Computed values

With DFT-PBEsol, we obtain for chalcopyrite Ga₀.₅Al₀.₅N a lowest q = 0 optical phonon frequency ν_opt (minus sign if imaginary) of 213.3 cm-1, an average linear CTE at room temperature of 3.323 ×10⁻⁶ K⁻¹, a Grüneisen parameter at room temperature of 0.774, a Cp (300 K) of 33.12 J/(mol K) and an entropy at 298.15 K of 26.96 J/(mol K).